DFT results

r²SCAN+rVV10 predicts that KCdAuS₂ (P2/c) has a CBM effective mass of 0.45 m_e.
PBEsol gives Li₂HgSnSSe₃ (Cm) a CBM effective mass of 0.14 m_e.
r2SCAN gives BaCaMnS3 (Pnma) a CBM effective mass of 0.71 m_e.
r²SCAN+rVV10 gives Tl₂TeF (C2/m) a CBM effective mass of 0.56 m_e.